First-principles data

Task: estimate the r2SCAN+rVV10 result for Sr6Ge2ON (P21/c).
Answer: ρ × λ (worst axis) 36.1 ×10⁻¹⁶ Ω m²

Task: estimate the r²SCAN result for trigonal BaSrAl2Ge2 (P-3m1).
Answer: R(450 nm) 39 %, R(550 nm) 42 %, R(633 nm) 37 % and R(650 nm) 35 %

Task: estimate the r2SCAN+rVV10 shifted to the HSE06 gap result for rhombohedral LiTlGa2Cl8 (R-3).
Answer: long-wavelength refractive index 1.81, electronic contribution to the dielectric constant 3.27, n(589 nm) 1.84, optical birefringence (λ → ∞) 0.015, birefringence (λ = 589 nm) 0.017 and V-number 38

Task: estimate the r2SCAN+U shifted to the HSE06 gap result for MnV2SbO8 (Cmmm).
Answer: calculated offset of the absorption onset above the band gap 0.25 eV, E_onset (direct absorption, α = 10/μm) 2.12 eV, linear absorption coefficient (direct transitions, 589 nm) 0.00 per μm and ideal solar cell efficiency for a 0.5 μm thick absorber with direct absorption only 17.4 %

Q: What does r²SCAN give for triclinic Na2CrTi2Se6 (P-1)?
A: The n(Cr 3d) per atom summed over filled states is 4.7, the DOS-weighted average of E − E_VBM over occupied Cr 3d states is -2.64 eV, the n(Ti 3d) per atom summed over filled states is 2.6, the DOS-weighted average of E − E_VBM over occupied Ti 3d states is -2.78 eV, the n(Se 4p) per atom summed over filled states is 4.7 and the DOS-weighted average of E − E_VBM over occupied Se 4p states is -3.13 eV.

Task: estimate the r2SCAN+rVV10 result for orthorhombic La5Sn2Se2 (Cmce).
Answer: principal component of the electric field gradient at the tin site 13.1 ×10²¹ V/m², asymmetry parameter η of the Sn EFG tensor 0.38, principal component of the electric field gradient at the selenium site -4.23 ×10²¹ V/m² and asymmetry parameter η of the Se EFG tensor 0.81

Q: What does r²SCAN give for tetragonal YTiZn2 (P4/mmm)?
A: The volume scaling exponent of the magnetic moment is 1.85 and the K is 82.4 GPa.

Q: What does GGA-PBEsol give for cubic Pb2ErSbO6 (Fm-3m)?
A: The average volume per atom is 14.3 Å3/atom.

Task: estimate the r2SCAN with HSE06 band edges result for the Sb_Te defect in double perovskite Ca3TeO6 (remark: further charges may be stable).
Answer: acceptor ionization energy (1-/0) 1.39 eV and Ec − ε(1-/0) 4.07 eV

Q: What does GGA-PBEsol give for tetragonal AgZn2AlO4 (I-42m)?
A: The average volume per atom is 12.1 Å3/atom.

Task: estimate the r2SCAN+rVV10 result for the magnesium germanium phosphide (001) (I-42d)/magnesium germanium arsenide (001) (I-42d) heterointerface, coincidence cell 4 (remark: not checked against measurements).
Answer: valence-band edge of MgGeP2 above that of MgGeAs2 -0.48 eV and conduction-band edge of MgGeP2 above that of MgGeAs2 -0.01 eV

Q: What does r2SCAN and r2SCAN+rVV10 give for monoclinic BiGaTe (Pm)?
A: The refractive index with the optical electric field at polar angle 75° from the z-axis and azimuthal angle 0° from the x-axis is 2.960, the refractive index with the optical electric field at polar angle 15° from the z-axis and azimuthal angle 180° from the x-axis is 3.054 and the refractive index for light polarized along the b axis is 3.464.

Task: estimate the r2SCAN+rVV10 result for NaPb2LaSe4 (P2/m).
Answer: electron density-of-states effective mass 0.69 mₑ, effective DOS Nc (T = 300 K) 1.4e+19 cm⁻³, splitting between the lowest and second-lowest conduction bands 0.41 eV, mh 0.65 mₑ, hole DOS effective mass 0.62 mₑ and valence-band effective DOS at 300 K 1.2e+19 cm⁻³

Q: What does HSE give for a random mixed crystal of BiSb3GeTe7 (P-3m1)?
A: The calculated bowing constant of the band gap is -0.05 eV.

Task: estimate the r2SCAN+U result for monoclinic Ag3CoF6 (P2_1/c).
Answer: energy above the convex hull 0.0 meV atom⁻¹ and ρ_calc 6.03 g/cc

Task: estimate the r²SCAN result for the (411) surface of Co8Ge (I4/mmm).
Answer: surface energy γ 2.15 J m-2

Q: What does r²SCAN give for the (11-20) hexagonal MgNb2N3 surface (P6_3/mcm)?
A: The surface energy γ is 2.32 J m-2.

Q: What does r2SCAN + SOC give for tetragonal BiCuOS (P4/nmm) (remark: The undoped crystal's own electrons and holes change the coefficient by 10 μV/K or more up to 10¹⁹ per cm³ at 600 K and up to 10²⁰ at 900 K, and the second set's often at heavier doping and lower temperature too. Those values, of which some even have their sign reversed, hang on the gap, and on giving electrons and holes the same relaxation time. r2SCAN usually makes a gap too narrow. HSE06 gives these bands a gap of 0.97 eV)?
A: The intrinsic electrical conductivity divided by the relaxation time at 300 K is 0.0024 ×10¹⁸ per Ω m s, the intrinsic electrical conductivity divided by the relaxation time at 600 K is 0.24 ×10¹⁸ per Ω m s and the intrinsic electrical conductivity divided by the relaxation time at 900 K is 1.4 ×10¹⁸ per Ω m s.

Q: What does r²SCAN give for tetragonal Ca2ScPt4Ge3 (P-4m2)?
A: The Ca 3d projected DOS at the Fermi level (states/eV per Ca atom) is 0.33, the Sc 3d projected DOS at the Fermi level (states/eV per Sc atom) is 0.64, the Pt 5d projected DOS at the Fermi level (states/eV per Pt atom) is 0.47, the Ge 4s projected DOS at the Fermi level (states/eV per Ge atom) is 0.038 and the Ge 4p projected DOS at the Fermi level (states/eV per Ge atom) is 0.51.

Q: What does PBEsol + SOC give for hexagonal BaIr2In9 (P6/mmm)?
A: The electrical resistivity along the a axis at 300 K is 53 μΩ·cm and the c-axis resistivity at 300 K is 28 μΩ·cm.

Task: estimate the r2SCAN+rVV10 result for Ga4GeSb2Se (I-42m).
Answer: r2SCAN phonon thermal conductivity in the a direction at 300 K from Boltzmann transport theory 10.20 W/m-K, κL along b at 300 K (r2SCAN, phonon BTE) 10.20 W/m-K, c-axis lattice thermal conductivity at 300 K from the Boltzmann transport equation with r2SCAN 9.32 W/m-K, mean free path above which phonons carry half of the heat at 300 K (Boltzmann transport, r²SCAN) 99.9 nm, isotopically pure average lattice thermal conductivity at 300 K (r2SCAN, BTE) 10.09 W/m-K and fractional four-phonon contribution to the inverse lifetime of heat-carrying phonons at 300 K from Boltzmann transport theory at the r2SCAN level 11.0 %

Task: estimate the r2SCAN+rVV10 result for monoclinic K2PaSe3 (C2/m).
Answer: average volume per atom 31.1 Å3/atom

Q: What does r2SCAN+rVV10 give for F-43m CdSe(110) on P-4m2 AlInAs2(100) [zincblende (110)], fit 3 (remark: this method missed its lab check)?
A: The valence-band edge of CdSe above that of AlInAs2 is -0.67 eV and the conduction-band edge of CdSe above that of AlInAs2 is -0.88 eV.

Q: What does r²SCAN give for rhombohedral Na3MnV3S8 (R-3m)?
A: The energy above the convex hull is 0.0 meV atom⁻¹, the cohesive energy per atom is 4.17 eV atom⁻¹ and the ρ_calc is 3.11 g/cc.